First-principles data

* tetragonal Sr$_{2}$Pt$_{3}$AgSn$_{4}$ (No. 115): r2SCAN meta-GGA minimum platinum–tin bond distance d$_{min}$ 2.65 Å, minimum silver–tin bond distance d$_{min}$ 2.73 Å, minimum strontium–platinum bond distance d$_{min}$ 3.54 Å